Computed values

1. Mg2ScTaO6 in R3, no. 146, gap: G0W0: the Bethe-Salpeter equation (on r2SCAN's bands, from G0W0's gap) calculated E_opt (lowest bright exciton, QP gap from G0W0) 5.89 eV
2. Ba3Co3O8 in P21, no. 4: r2SCAN+U mass density 5.99 g cm⁻³
3. WSSe in Imm2, no. 44, two-dimensional structure, 2 layers: PBE+D3(BJ) cleavage energy Ecl 0.6 J/m²
4. BaAl2As2 in P63/mmc, no. 194: r2SCAN+rVV10 mass density 4.33 g cm⁻³, cohesive energy (E_coh) 3.95 eV per atom, N(EF) 0.018 per eV per atom